In5CP3N in Cm by PET-OMAD-S (machine-learned potential) -> unit-cell volume 355.3 Å³, number of atoms in the cell 20
NaSb in P4/mmm by DFT (PBEsol) -> unit cell volume 50.42 Å³, number of formula units Z 1
Ni2CuIO6 in R3 by DFT (PBEsol) (remark: doubtful) -> unit cell volume (hexagonal axes, Z = 3) 312.1 Å³
Sn in Pm-3m by PW91 -> cell volume 29.89 Å³, number of atoms in the cell 1
GeSi7 in Pmm2 by DFT (r2SCAN) -> volume of the unit cell (8 atoms) 163.2 Å³, volume per atom 20.40 Å³
Ca2Ge in Fm-3m by DFT (r2SCAN) -> unit cell volume (12 atoms) 368.9 Å³
Ta4Pt2N3 in P6_3/mmc by DFT (PBEsol) -> unit cell volume 223.4 Å³, number of formula units Z 2
In4CdP4S in R3m by r²SCAN+rVV10 -> conventional cell volume (hexagonal axes) 762.9 Å³, number of atoms in the cell 30